Cr4AlSe8 [F-43m, cubic], at 300 K / r2SCAN / median mean free path of heat-carrying phonons 93 nm / median phonon group velocity (heat-carrying modes) 2.1 km/s / thermal-conductivity-weighted median phonon lifetime 30 ps
Sc7BCl12 [R3, rhombohedral], at 300 K / r2SCAN / median mean free path of heat-carrying phonons 30 nm / median phonon group velocity (heat-carrying modes) 2.6 km/s / thermal-conductivity-weighted median phonon lifetime 11 ps